First-principles data

Within r²SCAN, a dilute solid solution of selenium in D03 Ta3W (remark: it replaces Ta; with a chemical potential of -0.01 eV for the replaced atom) is found to have a solution energy relative to the elemental solute of 0.22 eV.
Within r²SCAN+rVV10, Pt(100) [Fm-3m]/HfSiO4(110) [I4_1/amd] is found to have a smallest cross-interface atomic separation of 2.09 Å and an interface dipole barrier of 0.697 eV.
Within r²SCAN, CaInAl (No. 62) is found to have a plasma energy ħω_p of 3.32 eV, an rms band velocity at the Fermi level of 5.82 ×10⁵ m/s, a figure of merit ρ0λ of 27.7 ×10⁻¹⁶ Ω m², a minimum plasma energy ħω_p of 2.58 eV, a largest principal plasma frequency of 3.67 eV and a best-axis ρλ of 23.6 ×10⁻¹⁶ Ω m².
Zr2CuAsP (No. 156) (2 + 2 superlattice) was studied in PBEsol, where its formation energy per atom equals -0.99 eV atom⁻¹.
Within r²SCAN, SrSm2Al2O7 (No. 139) is found to have a Fröhlich α (electrons) of 2.26, a conduction-band polaron binding energy of 158 meV and an electron polaron effective mass of 0.93 m_0.
Y3Zr2NbN6 (No. 12) was studied in r²SCAN, where its stiffness matrix element C46 equals 18.8 GPa.
Within r²SCAN, Ca2FeH6 (Fm-3m) is found to have a rigidity modulus of 49 GPa and an elastic modulus of 118 GPa.
Within r²SCAN+rVV10, Sr6In2NF (No. 225) (remark: metallic, and in good metals electrons carry most of the heat) is found to have a bulk/shear modulus ratio of 1.53, a longitudinal speed of sound of 3.90 km s⁻¹, a vt of 2.31 km s⁻¹, a Debye sound velocity vD of 2.55 km s⁻¹, a Debye temperature of 247 K and a minimum lattice thermal conductivity κ_min of 0.50 W/mK.
Y5GeS5 (No. 12) was studied in r²SCAN, where its shortest Y–S bond length equals 2.72 Å and its shortest Y–Ge bond length equals 2.79 Å.
CuPtO2 (No. 47) was studied in r²SCAN, where its formation energy per atom equals -0.61 eV atom⁻¹.
Within r²SCAN, LaEuPt2 (No. 38) is found to have an average volume per atom of 24.8 A^3/atom.
YPdHgGe2 (F222) was studied in PBEsol, where its average volume per atom equals 19.3 A^3/atom.
Within r²SCAN+rVV10, MnCr2GeTe6 (No. 146) is found to have a resistivity × MFP, worst axis of 58.8 ×10⁻¹⁶ Ω m² and a spin polarisation of the current of 41 %.
Within r²SCAN+rVV10, a NaAlTe2(110) slab (No. 140) (terminated by half a layer of Na over Te, from the bulk band edges) is found to have a VBM depth below vacuum of 4.09 eV.
Within HSE06, Hg2SiO4 (No. 70) is found to have a computed electronic band gap of 2.91 eV.
C9H9N3O5 (P21) was studied in r²SCAN+rVV10, where its average electron effective mass equals 15.00 m_0.